First-principles data

SrN6 (space group Fddd) by GGA-PBEsol → unit-cell volume 820.8 Å³, number of formula units Z 8